Formula  Functional  Remark  Valence band lineup (Mg0.25Zn0.75O measured from ZnO) [eV]
Mg0.25Zn0.75O/ZnO on GaN(0001)  HSE06 + SOC  this method failed a lab check: barrier for holes  -0.225